DFT results

formula & symmetry & system & experimental value & method & remark & result \\
\hline
monoclinic Pt5Cu & C2/m & (1 1 0) facet, 10.7 Å thin film & - & HSE & - & calculated VBM–CBM gap 0.00 eV \\
monoclinic Eu5Ru2O12 & C2/m & - & - & r²SCAN & - & shear modulus μ 61.0 GPa; elastic modulus (E) 160 GPa; Poisson ratio 0.32; ρ 7.30 g/cc; bulk modulus −V(∂P/∂V) 145 GPa; universal anisotropy 0.22 \\
K3SmAc2S6 & C2/m & - & - & r2SCAN+rVV10 & 4f levels left out & energy above the hull (EAH) 12 meV atom⁻¹; ρ 4.31 g/cc; formation enthalpy with spin-orbit coupling -2.162 eV/atom \\
BaAsS2 & P21/c & holes & - & HSE06 with spin–orbit coupling & - & 300 K Seebeck coefficient when doped to 1e+18 carriers per cubic centimeter 649 μV/K; 300 K Seebeck coefficient when doped to 1e+19 carriers per cubic centimeter 451 μV/K; 300 K Seebeck coefficient when doped to 1e+20 carriers per cubic centimeter 253 μV/K; 300 K Seebeck coefficient when doped to 1e+21 carriers per cubic centimeter 67 μV/K \\
La3PtSe2 & Immm & - & - & r2SCAN+rVV10 & - & selenium electric field gradient (V_zz) -0.74 ×10²¹ V/m²; (V_xx − V_yy)/V_zz at the Se site 0.98 \\
orthorhombic Cu2HgSnTe2Se2 & Fmm2 & - & - & HISS & - & enthalpy of mixing ΔH_mix from the I-42m end members Cu2HgSnTe4 and Cu2HgSnSe4 17.80 meV atom⁻¹ \\
monoclinic Ca3Cu2Au4 & C2/m & - & - & r²SCAN & - & shear modulus μ 22.8 GPa; elastic modulus (E) 61.8 GPa; Poisson ratio 0.35; ρ 9.01 g/cc; bulk modulus −V(∂P/∂V) 66.5 GPa; universal anisotropy 0.48 \\
rhombohedral PtB (platinum monoboride) & R-3m & B_i defect & - & r²SCAN & - & B binding energy (one added atom) -0.14 eV; partial atomic volume of a single added B atom 10.0 Å3; net cell magnetic moment change ΔM for one added B atom 0.00 μB \\
tetragonal MnAl4 & I4/m & double counting: fixed, kelvin: 600 & - & r2SCAN+DMFT at 600 K with a fixed double counting & - & magnetic-ion contribution to the states at the poorer edge of the DMFT gap (0 if there is no gap or a wide band sets it) 0.00 % \\
amorphous GeO2 & - & Ag_i defect & - & HSE & this method missed its lab check; a learned potential made the glass; often inside a band & trap level σ over sites (vertical transition 0 → -1, energies from E_v) 0.62 eV \\
rhombohedral Hf5ZrSe3 & R3 & at the lattice parameters of Hf5ZrS3 & - & r²SCAN & - & mean NN distance 2.642 angstrom; mean distance d_avg of the 6 nearest atoms from the Se site 2.646 angstrom \\
tetragonal Sc3TiIn4 & P4/mmm & - & - & r²SCAN & - & reflectance at 450 nm 47 %; reflectance at 550 nm 47 %; reflectance at 633 nm 47 %; reflectance at 650 nm 48 % \\
monoclinic RhAlBr6 & C2 & - & - & HSE06+BSE & - & lowest dipole-allowed exciton energy 2.643 eV \\
monoclinic Zr3FeIr2Ga2Al & Cm & - & - & r²SCAN & - & bulk modulus 159 GPa \\
trigonal ScAlIrO6 & P-31c & calculated at 600 K & - & r²SCAN & - & κ_L,a 5.6 W/m-K; κ_L along b 5.6 W/m-K; lattice thermal conductivity along the c axis 4.0 W/m-K \\
Co7Pd & Fm-3m & - & - & r²SCAN & - & real part of the dielectric constant at a wavelength of 633 nm -7.7; ε_2 at 633 nm 18 \\
monoclinic TiTa6Mo2 & C2/m & - & - & r²SCAN & - & elastic stiffness C46 -13.4 GPa \\
monoclinic Hf4Pt3Pd & Pm & - & - & GGA-PBEsol & - & θ_D from elastic constants 239.9 K \\
Ti3Ir2AuGa2Al & Amm2 & - & - & HISS & - & calculated VBM–CBM gap 0.00 eV \\
monoclinic BaSrBiSbO6 & Cm & - & - & RS-DDH & - & calculated VBM–CBM gap 3.50 eV \\
trigonal KCaNpBr6 & P-31c & - & - & r2SCAN+rVV10 shifted to the HSE06 gap & - & RI at 589 nm (polarization ⊥ c) 1.74; refractive index along the c axis at 589 nm 1.71 \\
L12 TiIr3 & Pm-3m & -1% biaxial strain in the (001) plane & - & GGA-PBEsol & - & softest optical mode frequency at q = 0 (negative if unstable) 133.6 cm⁻¹ \\
rhombohedral ScGaO3 & R-3c & - & - & GGA-PBEsol & - & softest optical mode frequency at q = 0 (negative if unstable) -241.6 cm⁻¹; one-third of the trace of the high-frequency dielectric tensor 4.981; zero-frequency electronic refractive index (directional average) 2.232; refractive index difference n_e − n_o -0.132 \\
tetragonal LiBeAs & P4/nmm & - & density 3.41 g/cm³ (ZrSiS type, single crystal) & r²SCAN & - & ρ 3.48 g/cc; decomposition energy (negative if stable) -115 meV atom⁻¹; atomization energy per atom 3.33 eV/atom \\